formula	space group	case	theory	remark	result
(20-3) Mn7Zr6 surface	C2/m	-	r2SCAN+rVV10	-	workfunction 3.72 eV
SrIrIn2	Cmcm	-	rSCAN	doubtful: it includes the strain energy of another functional's geometry	E_f -0.51 eV atom⁻¹
CuNaC2	P4/mmm	-	rev-vdW-DF2	-	effective mass of electrons 0.35 m₀
IrPdCuS4	Imma	-	r2SCAN	-	average volume per atom 17.3 A^3/atom
AlICl6	P21	selenium on the chlorine site (Se(Cl)), site 2a at 0.31 0.71 0.47	r2SCAN+rVV10 with HSE06 band edges	further charges may be stable	N_unpaired (q = 0) 1; N_unpaired (q = -1) 0.00
Ni2SrAs2	I4/mmm	+1.5% biaxial strain in the (100) plane	r2SCAN	-	minimum optical phonon frequency ω_min at the Γ point (imaginary modes negative) -34.52 cm-1
CuLaOSe	P4/nmm	-	a fit to the RPA's screening (on r2SCAN's bands)	-	screening wave vector 1.35 Å⁻¹
(10-11) 2H-CrCuO2 surface	-	terminated by half a layer of O, with half a layer of CuO, half a layer of Cr, half a layer of CuO, half a layer of O and Cr beneath	r2SCAN+U	-	E_surf 1.59 J/m2